Calculated properties

## Co₂Ir₃Zn₃ [Pmmn, #59], 2/2 superlattice
DFT-PBEsol results
remark: doubtful
avg. distance from Zn to its 12 NNs: 2.637 Å